First-principles data

V$_2$MoMn in Fm$\bar{3}$m, #225, (110) surface plane, t$_{film}$ = 10.4 Å | HSE06 hybrid DFT (remark: doubtful: it includes the strain energy of another functional's geometry) | surface energy: 3.2 J/m2